{"compound": "Fe₃CoPtNi₇", "space_group": "Pmmm", "method": "EAM (force field)", "unit-cell volume [Å³]": 135.2, "number of atoms in the cell": 12}
{"compound": "Ba₂ZrHfO₆", "space_group": "Fm-3m", "method": "DFT (PBEsol)", "cell volume V [Å³]": 577.7, "number of formula units Z": 4}
{"compound": "Li2CdGeSe3Te", "space_group": "Cm", "method": "MACE-MPA-0 (machine-learned potential)", "unit cell volume [Å³]": 433.4, "number of formula units Z": 2}
{"compound": "scandium sesquioxide", "space_group": "Fdd2", "method": "DFT (PBEsol)", "unit-cell volume [Å³]": 439.2, "number of formula units Z": 8, "volume per atom [Å³]": 10.98}
{"compound": "Ba₂LaCu₆", "space_group": "P6/mmm", "method": "r2SCAN meta-GGA", "cell volume V [Å³]": 207.9, "number of atoms in the cell": 9}
{"compound": "Sr₂Pd₄ZnGe₃", "space_group": "P-4m2", "method": "HSE06 hybrid DFT", "cell volume [Å³]": 198.0, "number of formula units Z": 1, "volume per atom [Å³]": 19.80}
{"compound": "BaIrGe", "space_group": "P4/nmm", "method": "DFT (PBEsol)", "unit cell volume (6 atoms) [Å³]": 164.3}
{"compound": "CdAu₂SiTe₄", "space_group": "I222", "method": "r2SCAN+rVV10", "unit cell volume (Z = 2) [Å³]": 475.7}
{"compound": "BaSn4Te5", "space_group": "I4/mmm", "method": "r2SCAN meta-GGA", "volume of the unit cell (20 atoms) [Å³]": 702.6}
{"compound": "Ag₂GaBSe₄", "space_group": "I-4", "method": "r2SCAN meta-GGA", "unit cell volume [Å³]": 351.5, "number of formula units Z": 2, "volume per atom [Å³]": 21.97}
{"compound": "TaNbCN", "space_group": "R3m", "method": "PET-OMat-S (machine-learned potential)", "volume of the conventional unit cell (hexagonal axes, 12 atoms) [Å³]": 134.8}
{"compound": "Li₃Ca₂PN₄", "space_group": "C2/m", "method": "r2SCAN meta-GGA", "unit cell volume (40 atoms) [Å³]": 440.0, "volume per atom [Å³]": 11.00}
{"compound": "Ba₂NI", "space_group": "P-3m1", "method": "r2SCAN+rVV10", "unit-cell volume (Z = 1) [Å³]": 122.5}
{"compound": "HfIn₂", "space_group": "I4₁/amd", "method": "r2SCAN meta-GGA", "volume of the conventional unit cell (Z = 8) [Å³]": 521.5}
{"compound": "PtNiAl2", "space_group": "Pmn21", "method": "PET-OMAD-S (machine-learned potential)", "unit cell volume [Å³]": 108.5, "number of atoms in the cell": 8}
{"compound": "ScLuAl2O6", "space_group": "I-42m", "method": "SevenNet-l3i5 (machine-learned potential)", "unit cell volume [Å³]": 195.5, "number of formula units Z": 2, "volume per atom [Å³]": 9.775}
{"compound": "Sr₈O₇", "space_group": "P4/mmm", "method": "r2SCAN+rVV10", "unit cell volume [Å³]": 278.4, "number of atoms in the cell": 15, "volume per atom [Å³]": 18.56}
{"compound": "Cu₁₆Zn₈Sn₇NbS₃₂", "space_group": "Cm", "method": "r2SCANh", "conventional cell volume [Å³]": 2534, "number of formula units Z": 2}
{"compound": "MgSnSSe", "space_group": "P6₃mc", "method": "r2SCAN+rVV10", "volume of the unit cell (Z = 2) [Å³]": 211.8}
{"compound": "CrMoO₄", "space_group": "Cmmm", "method": "r2SCAN+U", "cell volume V (Z = 2) [Å³]": 127.0, "volume per atom [Å³]": 10.58}
{"compound": "BaSrMg₂Bi₄", "space_group": "I4mm", "method": "r2SCAN+rVV10", "conventional cell volume [Å³]": 523.8, "number of formula units Z": 2}
{"compound": "Na₂HgSiSe₄", "space_group": "I-42m", "method": "HISS", "unit cell volume (Z = 2) [Å³]": 445.7, "volume per atom [Å³]": 27.86}
{"compound": "Al2SiS", "space_group": "I-42d", "method": "DFT (PBEsol)", "unit cell volume [Å³]": 344.1, "number of atoms in the cell": 16}
{"compound": "C3H9ClSi", "space_group": "P21/m", "method": "r2SCAN+rVV10", "volume of the unit cell (28 atoms) [Å³]": 301.6, "volume per atom [Å³]": 10.77}